First-principles data

1. Sc3Cu2Zn in P4/mmm, +1% uniaxial strain along [110]: r²SCAN lowest zone-centre optic mode frequency (negative when imaginary) 101.8 cm-1
2. CdHgZn<sub>2</sub>Te<sub>2</sub>Se<sub>2</sub> in P2: HSE06 Se–neighbour distance averaged over the 4 closest atoms 2.605 Å, Te–neighbour distance averaged over the 4 closest atoms 2.724 Å
3. PdRu<sub>7</sub>Si<sub>4</sub> in I-42m: GGA-PBEsol calculated energy gap 0.00 eV
4. KRu<sub>2</sub>O<sub>6</sub> in P-31m: r²SCAN shortest Ru–O distance 1.92 Å, shortest K–O distance 2.75 Å
5. PbInPuCl<sub>6</sub> in P-31c: r²SCAN+rVV10 shortest Pu–Cl distance 2.73 Å, shortest Pb–Cl distance 2.89 Å, shortest In–Cl distance 3.13 Å
6. TaPd6Zn in P4/mmm, at 12 GPa: r²SCAN+SOC (remark: doubtful) DOS within ~0.2 eV of E<sub>F</sub> 0.352 states/eV per atom
7. Pt<sub>3</sub>AuBi<sub>8</sub> in R-3: r²SCAN+rVV10 imaginary part of the dielectric constant due to interband transitions at 3 eV 15, imaginary part of the dielectric constant due to interband transitions at 5 eV 6.4
8. BaZnIn<sub>3</sub> in I-4m2: r²SCAN absorption cross section per particle volume (C<sub>abs</sub>/V) for a small sphere immersed in water, 400 to 700 nm 13 μm²/μm³, absorption cross section per particle volume (C<sub>abs</sub>/V) for a small sphere immersed in water, 700 to 1350 nm 5.8 μm²/μm³
9. TlS in Fm-3m, (111) surface: r²SCAN vacuum work function 4.03 eV
10. LiAl<sub>2</sub>PN<sub>4</sub> in I-42m: HSE06 calculated energy gap 4.38 eV
11. Sr<sub>3</sub>LaMnCrO<sub>8</sub> in Amm2: r²SCAN+U hole effective mass along the a axis 1.9 mₑ, hole effective mass along the b axis 2.2 mₑ
12. Pd<sub>5</sub>Bi<sub>2</sub> in Cccm: r²SCAN Pd-4d N(E<sub>F</sub>) per eV per Pd atom 0.38, Bi-6s N(E<sub>F</sub>) per eV per Bi atom 0.069, Bi-6p N(E<sub>F</sub>) per eV per Bi atom 0.51
13. NiSnCl6 in P-31c: r²SCAN+U+rVV10 centroid of the occupied Cl 3p PDOS (E<sub>VBM</sub> = 0) -1.70 eV
14. Ca<sub>2</sub>(Se<sub>2</sub>O<sub>5</sub>)(SeO<sub>3</sub>) in P-1, Li<sub>Ca</sub> defect, Wyckoff site 2i, x = 0.21, y = 0.34, z = 0.04: r²SCAN with HSE06 band edges number of unpaired electrons (q = +1) 0.00, number of unpaired electrons (q = 0) 1, number of unpaired electrons (q = -1) 0.00
15. LaMgAg in P-62m: r²SCAN N(E<sub>F</sub>) 1.04 per eV per atom
16. Y<sub>2</sub>AuAl in Amm2: r²SCAN (remark: metallic, and in good metals electrons carry most of the heat) Pugh's ductility index (B/G) 2.19, longitudinal wave velocity 4.22 km s⁻¹, speed of sound (transverse waves) 2.25 km s⁻¹, mean sound velocity v<sub>m</sub> 2.51 km s⁻¹, Debye characteristic temperature 258 K, κ<sub>min</sub> 0.58 W/(m K)